DFT results

Y2Ti2Ga2B [C2/m]; PBEsol; cell volume V (Z = 2): 272.2 Å³
K₂₈H₂₆O [Cm, #8]; r2SCAN+rVV10; unit cell volume (110 atoms): 2493 Å³
TaHSe [P3̄m1, #164]; r2SCAN+rVV10; volume of the conventional unit cell (6 atoms): 87.78 Å³
Ho8Cr7TeO32 [I222]; r2SCAN+U; cell volume: 1264 Å³; number of atoms in the cell: 96
cubic BaZrO₃ [Pm3̄m, #221]; PBEsol; cell volume V: 73.07 Å³; number of atoms in the cell: 5
Sn3N4 [P31c]; AM05; unit cell volume (Z = 4): 477.0 Å³
BaAg₂As₂ [I4/mmm, #139]; r2SCAN; unit cell volume: 235.5 Å³; number of atoms in the cell: 10; volume per atom: 23.55 Å³
Cs₂KRhH₆ [Fm3̄m, #225]; HSE06; unit cell volume (40 atoms): 698.6 Å³
Ga₂As₂HBr [P3m1, #156]; HSE06+D3; cell volume: 130.3 Å³; number of atoms in the cell: 6
Mg₂Co₂P [P4/mbm, #127]; r2SCAN; cell volume: 139.3 Å³; number of atoms in the cell: 10
ZnBeTe2 [I-42d]; r2SCAN; unit-cell volume (Z = 4): 406.7 Å³
ordered Cd₀.₇₅Hg₀.₂₅Te [R3m, #160]; PBEsol; cell volume V (hexagonal axes, 24 atoms): 827.3 Å³; volume per atom: 34.47 Å³
hexagonal MnNiGe; r2SCAN; conventional cell volume: 78.42 Å³; number of atoms in the cell: 6; volume per atom: 13.07 Å³
In4Ag3AuAs8 [P-1]; PET-MAD-S 1.6 (machine-learned potential) (remark: doubtful: it relaxed to a cell whose proportions differ from the given one's by over 8%); unit cell volume (Z = 1): 365.8 Å³
AlGeSe [R3̄m, #166]; r2SCAN+D4; unit cell volume (hexagonal axes, Z = 6): 437.6 Å³; volume per atom: 24.31 Å³
Co₃BSn [Pm3̄m, #221]; PBEsol; unit cell volume: 55.71 Å³; number of atoms in the cell: 5
TiMo₂ [I4/mmm, #139]; r2SCAN+D4; unit cell volume: 93.54 Å³; number of formula units Z: 2
CaCo2PtSi2 [Imma]; r2SCAN; unit cell volume: 346.1 Å³; number of formula units Z: 4
Ac₂O₂Te [I4/mmm, #139]; r2SCAN; unit cell volume (10 atoms): 247.3 Å³; volume per atom: 24.73 Å³
CsNiTiOF5 [Imma]; r2SCAN+U; cell volume V: 549.4 Å³; number of formula units Z: 4
ScPtAl [P6̄2m, #189]; HSE06; cell volume V (Z = 3): 156.9 Å³
La₂CdAl₇ [P4mm, #99]; LDA; unit cell volume: 206.4 Å³; number of formula units Z: 1; volume per atom: 20.64 Å³
Ba₂AuGe [Pmma, #51]; PBE; cell volume: 272.9 Å³; number of formula units Z: 2
SrHfSe₃ [I4/mcm, #140]; MS0; unit cell volume: 537.0 Å³; number of formula units Z: 4; volume per atom: 26.85 Å³
Na₂Sc₂TiSn₃O₁₂ [R3, #146]; PBEsol; conventional cell volume (hexagonal axes): 706.9 Å³; number of formula units Z: 3; volume per atom: 11.78 Å³
UReB4 [Cmmm]; SevenNet-0 (machine-learned potential); volume of the conventional unit cell (Z = 4): 247.1 Å³
Rb₂NaFeF₆ [Fm3̄m, #225]; r2SCAN+U; volume of the conventional unit cell: 602.0 Å³; number of atoms in the cell: 40
W5Co [Cmmm]; HSE06; unit-cell volume (12 atoms): 182.9 Å³
DyVO₄ [I4₁/amd, #141]; r2SCAN+rVV10; unit cell volume (Z = 4): 315.8 Å³
Rb2RhAgH6 [P-3m1]; r2SCAN; conventional cell volume: 163.9 Å³; number of formula units Z: 1
In₄P₃As [P3m1, #156]; GFN1-xTB (tight binding); conventional cell volume: 215.7 Å³; number of formula units Z: 1
Hf₂ZrSe₆ [Immm, #71]; MACE-MPA-0 (machine-learned potential); cell volume (18 atoms): 416.3 Å³; volume per atom: 23.13 Å³